According to r²SCAN, intermetallic AlNi2Cu5 (#12) (at 20 GPa) has a longest distance from Al to its first shell of neighbours of 2.485 Å and a change in volume of -8.915 %.